Calculations on NaAlTe2 (I4/mcm) with r²SCAN+rVV10 yield a density of 4.42 g/cm³, an energy above competing phases of -5 meV/atom and a cohesive energy of 3.28 eV/atom.
With r²SCAN, we obtain for Ti4Re3Ni (Im-3m) a density of 11.50 g/cm³, an energy above competing phases of 31 meV/atom, a cohesive energy of 6.19 eV/atom and a states at Fermi level of 0.79 per eV per atom.
With r²SCAN, we obtain for cubic MnCu2Sb (Fm-3m, No. 225) a density of 8.150 g/cm³, a mean distance to the nearest neighbour of 2.719 Å, a lattice constant a of 6.279 Å and a mean distance from the Cu site to its 8 nearest neighbours of 2.719 Å. Measurements on MnCu2Sb (Fm-3m) find a = 6.096 Å (Cu2MnAl type).
Calculations on Th2Al (I4/mcm) with r²SCAN yield a density of 9.63 g/cm³, an energy above competing phases of -6 meV/atom, a cohesive energy of 5.41 eV/atom and a states at Fermi level of 0.95 per eV per atom. Experimentally, it has a density of 9.604 g/cm³ (X-ray density).
Calculations on monoclinic Tl3Bi3Te5Se (Cm, No. 8) with r²SCAN yield a density of 7.689 g/cm³, a mean distance to the nearest neighbour of 3.146 Å, a lattice constant a of 7.700 Å, a lattice constant b of 13.33 Å, a lattice constant c of 8.630 Å and a β of the conventional cell of 107.4 °.
Calculations on Sb4As2Te3 (C2) with r²SCAN+D4 yield a density of 6.43 g/cm³ and an energy above competing phases of 37 meV/atom.
Calculations on amorphous 89SiO2-11CaO (mol%) with r²SCAN+rVV10 (remark: a learned potential made the glass) yield a density of 2.38 g/cm³.
With r²SCAN, we obtain for Ca3Bi2O (Pbam) a density of 5.61 g/cm³, an energy above competing phases of 73 meV/atom, a cohesive energy of 3.91 eV/atom and a states at Fermi level of 0.14 per eV per atom.
Calculations on antiperovskite La3AlN (Pm-3m, No. 221) with r²SCAN+rVV10 yield a density of 5.80 g/cm³, an energy above competing phases of -62 meV/atom, a cohesive energy of 5.14 eV/atom and a states at Fermi level of 0.46 per eV per atom.
With r²SCAN+rVV10, we obtain for Al2BiAs (I-42d) a density of 5.23 g/cm³, an energy above competing phases of 44 meV/atom and a cohesive energy of 3.53 eV/atom.
Calculations on amorphous Sb19Se58Te23 with r²SCAN+rVV10 (remark: a learned potential made the glass) yield a density of 5.200 g/cm³, a Young's modulus of 18.5 GPa, a mean bond length of 2.625 Å and a formation energy of -0.0303 eV/atom.
Calculations on orthorhombic potassium cuprate(III) (KCuO2) (Pmmm, No. 47) with r²SCAN+U yield a density of 3.98 g/cm³.